YPd<sub>5</sub>Ge<sub>2</sub> (yttrium palladium germanide) [Immm] by r2SCAN -> ΔH<sub>f</sub> -0.67 eV per atom